First-principles data

Task: estimate the r2SCAN+D4 result for C₅H₈O₄Se₂ (space group P1).
Answer: unit cell volume 209.0 Å³, number of atoms in the cell 19 and volume per atom 11.00 Å³

Task: estimate the DFT-r2SCAN result for Ca₅Al₃ (space group I4/mcm).
Answer: volume of the unit cell 997.1 Å³ and number of formula units Z 4

Q: What does DFT-r2SCAN give for Li₂Ca₆Tl (space group Fmmm)?
A: The cell volume V (Z = 4) is 1233 Å³ and the volume per atom is 34.26 Å³.

Task: estimate the DFT-r2SCAN result for ZrMoN (space group P4/nmm).
Answer: unit cell volume 80.76 Å³ and number of atoms in the cell 6

Task: estimate the PET-OMAD-S (machine-learned potential) result for InAlP2 (space group P-4m2).
Answer: volume of the conventional unit cell (8 atoms) 182.3 Å³

Q: What does DFT-r2SCAN give for rock-salt lithium bromide (space group Fm3̄m)?
A: The volume of the conventional unit cell is 162.4 Å³, the number of formula units Z is 4 and the volume per atom is 20.31 Å³.

Q: What does DFT-r2SCAN give for Li8Ba (space group P-3m1)?
A: The cell volume V is 245.5 Å³ and the number of formula units Z is 1.

Task: estimate the PET-MAD-S 1.6 (machine-learned potential) result for Au₄Ca₄BiSb₃ (space group P4̄3m).
Answer: conventional cell volume 315.2 Å³ and number of atoms in the cell 12